Computed values

Ti2AgGa (Fm-3m, no. 225), on the lattice of Sc2AgGa by PBEsol+DMFT → Sommerfeld coefficient γ 7.540 mJ/(mol K²)
WVS4 (R3m, no. 160) by PBEsol+DMFT → Sommerfeld coefficient γ 11.148 mJ/(mol K²)
ordered NbS1.25Se0.75 (P3m1, no. 156) by PBEsol+DMFT → Sommerfeld coefficient γ 9.219 mJ/(mol K²)
FeCoAl2 (P4/mmm), P4/mmm order with 67% unlike pairs by PBEsol+DMFT → Sommerfeld coefficient γ 17.104 mJ/(mol K²)
Ru2Si (Fm-3m, no. 225) by PBEsol+DMFT → Sommerfeld coefficient γ 9.765 mJ/(mol K²)
NiZnAs(0 0 1) surface (P4/nmm, no. 129), 16.6 Å film by PBEsol+DMFT → Sommerfeld coefficient γ 4.434 mJ/(mol K²)
Mg2Co3Ga (R-3m), -2% biaxial strain in the (0001) plane by PBEsol+DMFT → Sommerfeld coefficient γ 92.34 mJ/(mol K²)
TaCo2Ni (I-4m2, no. 119), +1.5% shear strain between [100] and [001] by PBEsol+DMFT → Sommerfeld coefficient γ 36.656 mJ/(mol K²)
Ni2B (I4/mcm, no. 140) by PBEsol+DMFT → Sommerfeld coefficient γ 5.535 mJ/(mol K²)
ZrNbSi2Bi2 (P4mm, no. 99) by PBEsol+DMFT → Sommerfeld coefficient γ 4.314 mJ/(mol K²)
NbPt3 (P21/m, no. 11), -2.4% biaxial strain in the (010) plane by PBEsol+DMFT → Sommerfeld coefficient γ 4.144 mJ/(mol K²)
MoW2N3 (Cm, no. 8) by PBEsol+DMFT → Sommerfeld coefficient γ 8.052 mJ/(mol K²)
Mg6Ir2Rh (P-3m1, no. 164) by PBEsol+DMFT → Sommerfeld coefficient γ 8.136 mJ/(mol K²)
RuPt2 (P-3m1, no. 164) by PBEsol+DMFT → Sommerfeld coefficient γ 11.004 mJ/(mol K²)
LaPd2Ga (R-3m) by PBEsol+DMFT → Sommerfeld coefficient γ 5.124 mJ/(mol K²)
NbV4Co (F-43m) by PBEsol+DMFT → Sommerfeld coefficient γ 25.674 mJ/(mol K²)